LDA run on Fr2ThI6 (P-3m1), (10-10) surface, 14.5 Å film finished: computed smallest direct gap = 3.166 eV